* Na₂SrBe₂F₈ in R3̄m: r²SCAN Sr quadrupolar coupling magnitude 89.1 MHz, Sr NQR frequency ν_NQR (highest line) 14.9 MHz, EFG tensor eigenvalue Vzz for Be 0.029 ×10²¹ V/m², EFG asymmetry (Be) 0.00, Be quadrupolar coupling magnitude 0.037 MHz, Be NQR frequency ν_NQR (highest line) 0.018 MHz